monoclinic Sr₂LaNi₄Ga₂ (C2/m, No. 12) by DFT-r2SCAN → Sr 4d contribution to N(E_F) in states per eV per Sr atom 0.41, La 5d contribution to N(E_F) in states per eV per La atom 0.58, La 4f contribution to N(E_F) in states per eV per La atom 0.077, Ni 3d contribution to N(E_F) in states per eV per Ni atom 0.47, Ga 4s contribution to N(E_F) in states per eV per Ga atom 0.030, Ga 4p contribution to N(E_F) in states per eV per Ga atom 0.58